Computed values

LiGeSbTe3 in P3m1 was studied in r2SCAN+rVV10, where its effective mass of electrons equals 0.33 m₀.

a largely disordered HfTl electrode on amorphous HfO2, interfacial oxygen 2 nm⁻² was studied in DFT-r2SCAN (remark: a learned potential made the glass; this method failed its lab check), where its effective work function (EWF) equals 3.544 eV.

Within G0W0 from r2SCAN, with r2SCAN's spin-orbit correction, LiGa2AsSe2 in I-4m2 (light: 520, lifetime: 1, gap: G0W0, bands: semilocal) is found to have a calculated band gap E_g in the photovoltaic cell of 2.06 eV.

ZrNbBeB3 in P3m1, trigonal was studied in DFT-r2SCAN, where its magnetic moment per atom equals 0.00 μB/atom.

Within the Bethe-Salpeter equation (on r2SCAN's bands), Cs6MgS4 in P63mc is found to have a BSE binding energy of the lowest singlet exciton of 0.437 eV, a ΔE_ST of 20.5 meV and an E(first non-dark singlet) − E(S_1) of 247 meV.

Within r2SCAN+rVV10, C32H28Ag2F2N2O4 in P-1, triclinic is found to have a formation energy relative to the convex hull of 235 meV atom⁻¹, a cohesive energy per atom of 5.04 eV per atom and a calculated density of 1.89 g/cm3.

RbMg2TlBi2 in P4mm was studied in r2SCAN+rVV10, where its formation energy relative to the convex hull equals 12 meV atom⁻¹, its cohesive energy per atom equals 2.39 eV per atom, its calculated density equals 6.30 g/cm3 and its formation energy E_f calculated with spin–orbit coupling (SOC) equals -0.378 eV per atom.

Within r2SCAN+rVV10 with HSE06 band edges, a Mg vacancy defect (VMg) in spinel Er2MgSe4 is found to have a number of unpaired electrons in the -1 charge state of 1 and a number of unpaired electrons in the -2 charge state of 0.00.